{"formula": "tetragonal HfZr4Cu", "sg": "P4/mmm", "xc": "DFT-r2SCAN", "Fermi-level density of states g(E_F) in the presence of SOC [per eV per atom]": 1.13, "cohesive energy including spin-orbit coupling [eV per atom]": 5.40}
{"formula": "CaRhPtSi2", "sg": "I-4m2", "xc": "DFT-r2SCAN", "ω_p [eV]": 4.16, "RMS Fermi velocity [×10⁵ m/s]": 4.77, "ρλ [×10⁻¹⁶ Ω m²]": 15.3, "lowest Drude plasma frequency [eV]": 4.04, "highest plasma frequency ω_p in any direction [eV]": 4.39, "resistivity × MFP along the best axis [×10⁻¹⁶ Ω m²]": 15.1}
{"formula": "tetragonal BaCr2As2", "sg": "I4/mmm", "xc": "DFT-r2SCAN", "D_calc [g/cm^3]": 5.75, "energy relative to competing phases [meV/atom]": -62, "cohesive energy of the solid [eV per atom]": 3.69, "D(E_F) [per eV per atom]": 0.56}
{"formula": "PtSi(011)/YPt3(100) interface", "xc": "r2SCAN+rVV10", "ideal work of separation [J/m²]": 3.90, "shortest nearest-neighbor distance across the interface [Å]": 2.28, "contact potential [eV]": -0.324}
{"formula": "Ga1.875As0.125O3", "sg": "C2/m", "case": "randomly mixed alloy", "xc": "DFT-HSE06", "computed band gap E_g [eV]": 2.73}
{"formula": "P2/c ScNbO4(11-1) on P2/c InTaO4(11-1), fit 3", "xc": "r2SCAN+rVV10 with HSE06 band edges", "valence-band offset (ScNbO4 minus InTaO4) [eV]": 0.0154, "conduction-band offset (ScNbO4 minus InTaO4) [eV]": -0.207}
{"formula": "hexagonal Hf4ZnC2P", "sg": "P-6m2", "xc": "DFT-r2SCAN", "Fermi-level density of states g(E_F) in the presence of SOC [per eV per atom]": 0.44, "cohesive energy including spin-orbit coupling [eV per atom]": 6.43}
{"formula": "orthorhombic BaSiN2", "sg": "Cmce", "case": "H interstitial (H_i)", "xc": "DD-RSH-CAM", "transition level ε(1+/1−) measured from the VBM [eV]": 3.09, "transition level ε(1+/1−) measured down from the CBM [eV]": 1.71}
{"formula": "Ba2IrO4", "sg": "I4/mmm", "xc": "Meep, on r2SCAN", "contrast of the reticle's dense line/space pattern [%]": 99.9, "mask ΔBF between two pitches [nm]": 10.2}
{"formula": "triclinic RbAmI6", "sg": "P-1", "xc": "r2SCAN+rVV10", "electron effective mass along an axis tilted 20 degrees from [1−10] [m_e]": 0.51, "electron effective mass along an axis tilted 15 degrees from [110] [m_e]": 9.5, "electron effective mass m_e* at 13° from the (001) normal [m_e]": 12}
{"formula": "rhombohedral ScIrS3", "sg": "R-3", "xc": "DFT-r2SCAN", "E_form [eV per atom]": -1.25}
{"formula": "triclinic C11H13N3O8", "sg": "P-1", "xc": "r2SCAN with spin–orbit coupling", "magnitude of the valence-band spin splitting [meV]": 0.00, "VB spin-splitting coefficient α [eV Å]": 0.00, "conduction band spin-splitting energy [meV]": 0.00, "conduction-band spin-splitting coefficient α [eV Å]": 0.00}
{"formula": "TiVMn2", "sg": "P4/mmm", "xc": "DFT-r2SCAN", "D_calc [g/cm^3]": 6.45}
{"formula": "tetragonal Hf3NbFe4", "sg": "P4/mmm", "xc": "SevenNet-l3i5 (machine-learned potential)", "compression modulus [GPa]": 186}
{"formula": "tetragonal MnAu4Al2", "sg": "I4/mmm", "xc": "DFT-r2SCAN", "Fermi-level density of states g(E_F) in the presence of SOC [per eV per atom]": 0.31}
{"formula": "trigonal SrCa2P2", "sg": "P-3m1", "xc": "DFT-PBEsol", "compression modulus [GPa]": 44}
{"formula": "triclinic RbBr2Cl", "sg": "P-1", "case": "Se-on-Br substitution (Se_Br) (4-fold site), 1 in every 12 substituted", "xc": "DFT-PBEsol", "a-axis length [Å]": 6.150, "lattice parameter b [Å]": 7.308, "unit-cell parameter c [Å]": 8.685, "mean distance between the dopant and its 2 nearest neighbours [Å]": 2.453, "per-atom volume change ΔV/V_0 [%]": -0.494}
{"formula": "CuAlCl4", "sg": "P-42c", "case": "interstitial H", "xc": "DD-RSH-CAM", "transition level ε(1+/0) measured from the VBM [eV]": 2.98, "donor ionization energy (1+/0) [eV]": 4.39, "acceptor ionization energy (0/1−) [eV]": 4.62, "transition level ε(0/1−) measured down from the CBM [eV]": 2.75}
{"formula": "SrHfO3", "sg": "Pnma", "case": "at 300 K", "xc": "DFT-r2SCAN", "phonon frequency below which 50% of the heat is carried [1/cm]": 70, "phonon frequency below which 90% of the heat is carried [1/cm]": 310}
{"formula": "triclinic C24H28Co2", "sg": "P-1", "xc": "r2SCAN+rVV10 shifted to the HSE06 gap", "n (λ = 589 nm, E at 28° to b)": 1.77, "589 nm refractive index along an indicatrix axis inclined at 41° to a": 1.80, "589 nm refractive index along an indicatrix axis inclined at 49° to a": 2.34}
{"formula": "Ni2Si", "sg": "Pnma", "case": "dilute Mo solute", "xc": "DFT-r2SCAN", "remark": "it replaces Ni; with a chemical potential of -0.64 eV for the replaced atom", "solution energy E_sol (elemental solute reference) [eV]": 0.32}
{"formula": "amorphous Hf0.9Ti0.1O2 on SiGe", "xc": "DFT-r2SCAN", "remark": "a learned potential made the glass; this method failed its lab check", "ρ (insulator) [g/cm^3]": 8.658, "high-frequency dielectric constant of the insulator": 4.245}
{"formula": "hexagonal GdOs2", "sg": "P6_3/mmc", "xc": "DFT-PBEsol", "DOS within ~0.4 eV of E_F [states/eV per atom]": 0.962, "spin polarization near E_F [%]": 0.91, "maximum local spin moment [μ_B]": 7.005}
{"formula": "C5H5Cl2CuNO", "sg": "P21/c", "xc": "r2SCAN+rVV10", "maximum integrated spin magnetization within an atomic sphere [μ_B]": 0.57, "altermagnetic stabilisation energy, min E_other − min E_AM [meV per magnetic atom]": -38}
{"formula": "monoclinic GaAl2Te3", "sg": "C2/m", "case": "free holes", "xc": "HSE06 with spin–orbit coupling", "maximum power factor divided by relaxation time at 300 K [×10¹⁰ W/(m K² s)]": 6.9, "maximum power factor divided by relaxation time at 600 K [×10¹⁰ W/(m K² s)]": 15, "maximum power factor divided by relaxation time at 900 K [×10¹⁰ W/(m K² s)]": 25}
{"formula": "orthorhombic LaInS3", "sg": "Pnma", "case": "T = 600 K", "xc": "DFT-r2SCAN", "phonon frequency below which 50% of the heat is carried [1/cm]": 50, "phonon frequency below which 90% of the heat is carried [1/cm]": 141}
{"formula": "tetragonal ZrCuP", "sg": "P4/nmm", "xc": "DFT-r2SCAN", "ω_p [eV]": 3.14, "RMS Fermi velocity [×10⁵ m/s]": 5.37, "ρλ [×10⁻¹⁶ Ω m²]": 28.4, "lowest Drude plasma frequency [eV]": 3.00, "highest plasma frequency ω_p in any direction [eV]": 3.20, "resistivity × MFP along the best axis [×10⁻¹⁶ Ω m²]": 27.4}
{"formula": "orthorhombic KNa4GeAs3", "sg": "Pnma", "xc": "r2SCAN+rVV10", "occupation n_3p per K atom": 6.0, "centroid of the occupied K 3p PDOS (E_VBM = 0) [eV]": -14.35, "occupation n_4s per Ge atom": 1.3, "centroid of the occupied Ge 4s PDOS (E_VBM = 0) [eV]": -9.19, "occupation n_4p per Ge atom": 2.7, "occupation n_4s per As atom": 1.7}
{"formula": "CrV2O6", "sg": "Pc", "xc": "r2SCAN+U shifted to the HSE06 gap", "refractive index at 589 nm for light polarized along b": 3.24, "refractive index at 589 nm at 28° to the c axis": 3.43, "589 nm refractive index along an indicatrix axis inclined at 55° to a": 4.08}
{"formula": "cubic La3Au3Bi4", "sg": "I-43d", "case": "Zr-on-La substitution (Zr_La), under the most favorable growth conditions for the defect", "xc": "r2SCAN+rVV10 with HSE06 band edges", "E_form (E_F at midgap) [eV]": 0.86}
{"formula": "tetragonal Ti6InGa2", "sg": "P4_2/mnm", "xc": "DFT-r2SCAN", "ω_p [eV]": 1.68, "RMS Fermi velocity [×10⁵ m/s]": 2.19, "ρλ [×10⁻¹⁶ Ω m²]": 39.8, "lowest Drude plasma frequency [eV]": 1.23, "highest plasma frequency ω_p in any direction [eV]": 2.33, "resistivity × MFP along the best axis [×10⁻¹⁶ Ω m²]": 20.9}
{"formula": "fergusonite lanthanum niobate", "sg": "C2/c", "case": "F-on-O substitution (F_O), 8f (0.15, 0.29, 0.66), growth conditions giving the lowest defect formation energy", "xc": "r2SCAN with HSE06 band edges", "ΔE_f(q = +1) with the Fermi energy at the VBM [eV]": -3.11, "ΔE_f(q = 0) with the Fermi energy at the VBM [eV]": 1.07, "ΔE_f(q = -1) with the Fermi energy at the VBM [eV]": 5.73}